{"compound": "La₂ZnAl₃", "space_group": "R-3m", "system": "in the Sc₂ZnAl₃ lattice", "method": "HSE06", "theoretical band gap [eV]": 0.00}
{"compound": "Cs₂Bi₂MnS₅", "space_group": "Pnma", "system": "(100) facet, Cs termination above Cs and S", "method": "r2SCAN+rVV10", "filled surface states above valence top [eV]": 0.28, "empty surface states below conduction bottom [eV]": 0.23, "tensile surface stress averaged over directions [N/m]": -0.2}